Simulation summary

CuTa in Pm-3m; RPBE; unit cell volume (2 atoms) 30.90 Å³
Mo in Im-3m; MACE-MPA-0 (machine-learned potential); unit-cell volume (2 atoms) 31.29 Å³; volume per atom 15.65 Å³
Hg₂CdZnTe₄ in Cm; Stillinger-Weber (force field); unit-cell volume 1035 Å³; number of formula units Z 4; volume per atom 32.34 Å³
RhZr₃Sc₃Te₂ in P6̄2m; r2SCAN; unit-cell volume (Z = 1) 192.9 Å³
SrLaAg2Si2 in P-3m1; PBEsol; unit cell volume (6 atoms) 141.1 Å³; volume per atom 23.52 Å³
Pt₈MoV in P4/m; SevenNet-0 (machine-learned potential); unit cell volume 153.9 Å³; number of formula units Z 1
TaMo2S2Se4 in P3m1; r²SCAN+D3(BJ); conventional cell volume (9 atoms) 185.7 Å³
WMo3Se8 in P-6m2; rev-vdW-DF2; unit cell volume 246.4 Å³; number of atoms in the cell 12; volume per atom 20.53 Å³
Zn₂Au₂Sr in I4/mmm; PBEsol; unit cell volume 207.8 Å³; number of atoms in the cell 10
Ca₂BaSi in I4/mcm; r2SCAN; unit cell volume 549.4 Å³; number of atoms in the cell 16
Yb4(AsO2)2(AsO3)(AsO4) in P1; r2SCAN; cell volume (19 atoms) 271.3 Å³; volume per atom 14.28 Å³
NbOS in Cmmm; PBEsol; unit cell volume (Z = 4) 181.8 Å³; volume per atom 15.15 Å³
Ba8Zr7WO24 in Pm-3m; r²SCAN0; cell volume 579.2 Å³; number of atoms in the cell 40; volume per atom 14.48 Å³
Ac5Pb3Ge in P63/mcm; r2SCAN; volume of the unit cell (18 atoms) 671.8 Å³; volume per atom 37.32 Å³
ErNaS₂ in R3̄m; LDA; unit-cell volume (hexagonal axes) 249.5 Å³; number of atoms in the cell 12; volume per atom 20.79 Å³
Zr4IrCu in P4/mmm; r2SCAN; cell volume V 116.8 Å³; number of formula units Z 1; volume per atom 19.47 Å³